DFT results

r2SCAN gives AlSi2NbO8 (space group I-4m2) a conventional cell volume of 232.6 Å³ and a number of atoms in the cell of 24. r2SCAN gives BaZn2B3As2N3 (space group P321) a unit cell volume (Z = 1) of 185.0 Å³.